Calculated properties

r2SCAN+rVV10 run on BaBiKSnTe5 [Cmc2_1] finished: modulus of rigidity (G) = 11.9 GPa, Young modulus = 30.7 GPa
DFT-r2SCAN run on Br2LiSc [P6_3/mmc] finished: modulus of rigidity (G) = 31.2 GPa, Young modulus = 75 GPa
DFT-r2SCAN run on Ce2GdSi6 [P6/mmm] finished: modulus of rigidity (G) = 42 GPa, Young modulus = 110 GPa
DFT-r2SCAN run on Cd2Gd [P6/mmm] finished: modulus of rigidity (G) = 31 GPa, Young modulus = 79 GPa
r2SCAN+rVV10 run on BrITl2 [Fm-3m] finished: modulus of rigidity (G) = 9 GPa, Young modulus = 24 GPa
DFT-r2SCAN run on Li7Cd4Al2P7 [P1] finished: modulus of rigidity (G) = 43 GPa, Young modulus = 103 GPa
DFT-r2SCAN run on Be2FeNi [P4/mmm] finished: modulus of rigidity (G) = 103.8 GPa, Young modulus = 258 GPa
DFT-r2SCAN run on Li3PS4 [R3c] finished: modulus of rigidity (G) = 13 GPa, Young modulus = 34 GPa; vs experiment: Li3PS4 (amorphous): Young's modulus = 23 GPa (75Li2S-25P2S5 glass, approximate, ultrasonic velocities)